Computed values

r²SCAN run on HfFeNiAl (#216) finished: dip position in the reflection spectrum = 400 nm, reflectance at the dip = 39 %
HSE06 + spin-orbit coupling run on ordered GeTe0.25Se0.75 (#160) finished: thermopower of the undoped material at 300 K assuming DOS-proportional scattering = -207 μV/K, thermopower of the undoped material at 600 K assuming DOS-proportional scattering = -104 μV/K, thermopower of the undoped material at 900 K assuming DOS-proportional scattering = -76 μV/K
r2SCAN+rVV10 run on Bi2SiTe5 (#2) finished: E_form = -0.20 eV atom⁻¹
HSEsol run on Y3Ge2Si2 (C2/m), (001) surface, 13.4 Å film finished: DOS within ~0.2 eV of E_F = 0.334 states/eV per atom
r2SCAN+rVV10 run on NaPaBrCl4 (#12) finished: E_form = -2.08 eV atom⁻¹
r²SCAN run on Mo3AlB4 (Pmmm) finished: elastic shear modulus = 167 GPa, elastic modulus (E) = 415 GPa, Poisson's coefficient ν = 0.25, density ρ = 7.32 g/cm³, bulk modulus under hydrostatic loading = 272 GPa, Ranganathan–Ostoja-Starzewski anisotropy index = 0.05
r²SCAN run on Cs4Au2Te (#122) finished: energy above the convex hull = 26 meV/atom, cohesive energy = 2.41 eV atom⁻¹, density ρ = 5.25 g/cm³, ΔH_f (incl. SOC) = -0.677 eV atom⁻¹
r²SCAN run on Sr2PdZn2P3 (#194) finished: per-atom electron population of the occupied Pd(4d) states = 9.4, band center ε_4d − E_F of occupied Pd states = -3.08 eV, per-atom electron population of the occupied Zn(3d) states = 10, band center ε_3d − E_F of occupied Zn states = -7.06 eV, per-atom electron population of the occupied P(3p) states = 4.6, band center ε_3p − E_F of occupied P states = -2.54 eV
r²SCAN run on Cr3Pd12Cu (P4/mmm) finished: Cr 3d contribution to N(E_F) in states per eV per Cr atom = 1.73, Pd 4d contribution to N(E_F) in states per eV per Pd atom = 1.21, Cu 3d contribution to N(E_F) in states per eV per Cu atom = 0.31
r²SCAN run on ZrNiBN (#129) finished: Zr 4d contribution to N(E_F) in states per eV per Zr atom = 0.48, Ni 3d contribution to N(E_F) in states per eV per Ni atom = 0.61, B 2p contribution to N(E_F) in states per eV per B atom = 0.14, N 2p contribution to N(E_F) in states per eV per N atom = 0.092
B3LYP run on MgLa2SnO6 (#148) finished: theoretical energy band gap = 6.06 eV
r2SCAN+rVV10 run on RbLuSe2 (#166), temperature: 300 K finished: cutoff frequency for 50% of the phonon heat transport in 100 nm grains = 57 cm⁻¹, cutoff frequency for 90% of the phonon heat transport in 100 nm grains = 112 cm⁻¹
r2SCAN + spin-orbit coupling run on NaBaPdH3 (#194) finished: undoped thermopower at 900 K with ∇T along a = 310 μV/K, undoped c-axis Seebeck coefficient at 900 K = -873 μV/K
HSE run on Hf2TiPd2Cu2As4 (#6) finished: largest magnitude of the magnetisation integrated over one Ti-centred atomic sphere = 0.68 Bohr magnetons
r²SCAN run on La3Cu4 (#63) finished: lightness (L*) = 85, CIELAB a* (+ red, − green) = -4, b* = 12, C* = 13
r²SCAN run on Be2PN3 (#36), temperature: 300 K finished: lattice thermal conductivity κ_L = 110 W/mK, isotopically pure lattice thermal conductivity = 110 W/mK, κ_L at 100 nm grain size = 50 W/mK, lattice thermal diffusivity = 44 mm²/s, constant-volume volumetric heat capacity ρc_v = 2.59 MJ/(m³ K), heat-capacity-weighted mean anharmonic linewidth relative to frequency (%) = 0.20
r²SCAN run on cubic yttrium oxide finished: electron band mass = 0.58 m_0
r²SCAN run on V2MoCr3 (#65) finished: minimum V–Cr interatomic distance = 2.53 Å, minimum Mo–Cr interatomic distance = 2.57 Å
r²SCAN run on CoNi3Si8 (Pm-3m) finished: average partial charge on cobalt by Bader partitioning = -1.06 e, average partial charge on nickel by Bader partitioning = -1.08 e, average partial charge on silicon by Bader partitioning = 0.54 e
HSE run on BaLaMnH6 (#216) finished: theoretical smallest direct band-gap energy E_g,dir = 2.06 eV, theoretical band gap including spin-orbit coupling = 1.70 eV
HSE run on RbLiCl2 (Cmcm), (100) surface, 10.2 Å film finished: surface ionization potential (IP) = 7.18 eV
r2SCAN+rVV10 run on ordered Ba0.75Ca0.25Se (#65) finished: minimum Ca–Se interatomic distance = 3.10 Å, minimum Ba–Se interatomic distance = 3.23 Å
r2SCAN+rVV10 run on BaNi2Ga2 (#139), (100) facet, 10.4 Å slab finished: surface energy = 1.06 J/m2
r2SCAN+rVV10 run on amorphous Si60N21B11H8 at 2.279 g/cm³ (remark: a learned potential made the glass) finished: elastic modulus (E) = 118.871 GPa, mean nearest-neighbour bond distance = 2.073 Å, ΔE_f = -0.193 eV atom⁻¹, p = -1.365 GPa